First-principles data

monoclinic Sn(SO4)2 (space group #12) by r2SCAN+rVV10 => distance between the nearest sulfur and oxygen atoms 1.42 Å, distance between the nearest tin and oxygen atoms 2.04 Å
monoclinic WOF3 (space group #12) by r2SCAN+U+rVV10 => distance between the nearest tungsten and oxygen atoms 1.84 Å, distance between the nearest tungsten and fluorine atoms 1.87 Å
SrMgPd2Ge2 (space group P-3m1) by r2SCAN => distance between the nearest palladium and germanium atoms 2.56 Å, distance between the nearest magnesium and palladium atoms 2.75 Å, distance between the nearest strontium and germanium atoms 3.30 Å
PdAg2Au2 (space group P-1) by r2SCAN => distance between the nearest palladium and gold atoms 2.80 Å, distance between the nearest silver and gold atoms 2.83 Å
cubic YbOsF6 (space group #225) by r2SCAN => distance between the nearest osmium and fluorine atoms 1.99 Å, distance between the nearest ytterbium and fluorine atoms 2.19 Å
Pd3Pt2In (space group P21/m) by r2SCAN => distance between the nearest palladium and platinum atoms 2.76 Å, distance between the nearest palladium and indium atoms 2.79 Å
hexagonal Ti4InC2Te (space group #187) by r2SCAN => distance between the nearest titanium and carbon atoms 2.15 Å, distance between the nearest titanium and tellurium atoms 2.80 Å, distance between the nearest titanium and indium atoms 3.04 Å
orthorhombic LaCuO3 (space group #40) by r2SCAN => distance between the nearest copper and oxygen atoms 1.81 Å, distance between the nearest lanthanum and oxygen atoms 2.45 Å